DFT results

La2O2(SeO4) in C2/c (at 300 K) was studied in r2SCAN, where its third-order force as a percentage of the second-order force for classical thermal displacements equals 16, its four-phonon percentage of the total scattering rate of heat-carrying phonons equals 7 and its percentage of lattice thermal conductivity from wave-like tunnelling equals 9. Within r2SCAN, K2Ni3S4 in Fddd, #70 (calculated at 300 K) is found to have a third-order force as a percentage of the second-order force for classical thermal displacements of 21, a four-phonon percentage of the total scattering rate of heat-carrying phonons of 18 and a percentage of lattice thermal conductivity from wave-like tunnelling of 7.